Calculated properties

Within r2SCAN meta-GGA, HfPdSb in Pnma is found to have a density of 11.64 g/cc, a formation energy ΔE_cp relative to the most competing phases of 117 meV atom⁻¹, an atomisation energy per atom of 4.96 eV atom⁻¹ and an electronic DOS g(E_F) of 0.33 per eV per atom.
HfNbF3 in Pmmm was studied in r2SCAN meta-GGA, where its density equals 5.36 g/cc, its formation energy ΔE_cp relative to the most competing phases equals 1008 meV atom⁻¹, its atomisation energy per atom equals 5.13 eV atom⁻¹ and its electronic DOS g(E_F) equals 0.50 per eV per atom.
ScMgB in P63/mmc was studied in r2SCAN meta-GGA, where its density equals 2.65 g/cc, its formation energy ΔE_cp relative to the most competing phases equals 19 meV atom⁻¹, its atomisation energy per atom equals 4.42 eV atom⁻¹ and its electronic DOS g(E_F) equals 0.68 per eV per atom.
When MnF3 (triclinic, distorted rhombohedral, P-1) is measured, the density is 3.66 g/cm³ (powder, X-ray diffraction). Within r²SCAN+U, MnF3 in P6/m is found to have a density of 2.97 g/cc and a formation energy ΔE_cp relative to the most competing phases of 17 meV atom⁻¹.
Within r2SCAN meta-GGA, YCuSn in P3m1 is found to have a density of 6.92 g/cc, a formation energy ΔE_cp relative to the most competing phases of 53 meV atom⁻¹, an atomisation energy per atom of 4.38 eV atom⁻¹ and an electronic DOS g(E_F) of 0.30 per eV per atom.
Within r2SCAN meta-GGA, RbCuCoF6 in Cc is found to have a density of 4.01 g/cc, a formation energy ΔE_cp relative to the most competing phases of 2 meV atom⁻¹ and an atomisation energy per atom of 3.94 eV atom⁻¹.
Within r2SCAN meta-GGA, MgBe3Si4N8 in P2_1 is found to have a density of 3.23 g/cc and an atomisation energy per atom of 5.74 eV atom⁻¹.
Within r2SCAN meta-GGA, Y2Co12Ni5 in C2/m is found to have a density of 8.24 g/cc, a formation energy ΔE_cp relative to the most competing phases of 24 meV atom⁻¹, an atomisation energy per atom of 4.75 eV atom⁻¹ and an electronic DOS g(E_F) of 0.69 per eV per atom.
K2Ti3O7 in Aem2 was studied in r²SCAN+rVV10, where its density equals 2.25 g/cc, its formation energy ΔE_cp relative to the most competing phases equals 144 meV atom⁻¹ and its atomisation energy per atom equals 5.99 eV atom⁻¹.
Sr2MnVO6 in Fm-3m was studied in r2SCAN meta-GGA, where its density equals 5.67 g/cc, its formation energy ΔE_cp relative to the most competing phases equals 62 meV atom⁻¹, its atomisation energy per atom equals 5.68 eV atom⁻¹ and its electronic DOS g(E_F) equals 0.21 per eV per atom.
Within r²SCAN+U, Rb3NiO2(O2)2 in C2/c is found to have a density of 3.35 g/cc and a formation energy ΔE_cp relative to the most competing phases of 39 meV atom⁻¹.
Within r²SCAN+rVV10, Ba2BiTaN2 in P2_1/m (spin polarization neglected) is found to have a density of 7.27 g/cc and an atomisation energy per atom of 5.31 eV atom⁻¹.
NaCa7 in Fm-3m was studied in r2SCAN meta-GGA, where its density equals 1.47 g/cc, its formation energy ΔE_cp relative to the most competing phases equals 38 meV atom⁻¹, its atomisation energy per atom equals 1.92 eV atom⁻¹ and its electronic DOS g(E_F) equals 1.26 per eV per atom.
Within vdW-DF3-opt2, KF5 in I4/mmm is found to have a density of 2.55 g/cc and a formation energy ΔE_cp relative to the most competing phases of 5 meV atom⁻¹.
PbCuScS3 in Cmcm was studied in r2SCAN meta-GGA, where its density equals 5.71 g/cc, its formation energy ΔE_cp relative to the most competing phases equals -1 meV atom⁻¹ and its atomisation energy per atom equals 4.49 eV atom⁻¹.
Within r²SCAN+rVV10, K2SnS3 in Cmcm is found to have a density of 2.83 g/cc and an atomisation energy per atom of 3.48 eV atom⁻¹.
Within r2SCAN meta-GGA, trirutile-type LiFe2F6 is found to have a density of 3.92 g/cc and an atomisation energy per atom of 4.51 eV atom⁻¹.
Li2CaSiO4 in I-42m was studied in r2SCAN meta-GGA, where its density equals 2.97 g/cc, its formation energy ΔE_cp relative to the most competing phases equals -19 meV atom⁻¹ and its atomisation energy per atom equals 5.57 eV atom⁻¹.
Within r²SCAN+rVV10, LiTiPdAl in F-43m is found to have a density of 5.49 g/cc, a formation energy ΔE_cp relative to the most competing phases of -61 meV atom⁻¹ and an atomisation energy per atom of 4.27 eV atom⁻¹.
LiBaAs in P6_3/mmc was studied in DFT (PBEsol), where its density equals 4.605 g/cc, its average nearest-neighbor distance equals 2.908 Å, its lattice parameter along the a axis equals 4.592 Å, its lattice parameter c equals 8.657 Å and its average of the 3 shortest interatomic distances from the As site equals 2.651 Å.
SrGdMnO4 in I4mm was studied in r²SCAN+U+rVV10, where its density equals 6.77 g/cc, its formation energy ΔE_cp relative to the most competing phases equals 46 meV atom⁻¹ and its electronic DOS g(E_F) equals 0.14 per eV per atom.
Within r2SCAN meta-GGA, La2FeGe6 in Amm2 is found to have a density of 6.52 g/cc, an atomisation energy per atom of 4.40 eV atom⁻¹ and an electronic DOS g(E_F) of 0.456 per eV per atom.
Within r2SCAN meta-GGA, Pt4Al5Si3 in I-42m is found to have a density of 8.40 g/cc, a formation energy ΔE_cp relative to the most competing phases of 11 meV atom⁻¹, an atomisation energy per atom of 5.39 eV atom⁻¹ and an electronic DOS g(E_F) of 0.35 per eV per atom.
Dy4TiS6 in C2/m was studied in r2SCAN meta-GGA, where its density equals 6.16 g/cc, its formation energy ΔE_cp relative to the most competing phases equals 36 meV atom⁻¹ and its electronic DOS g(E_F) equals 0.25 per eV per atom.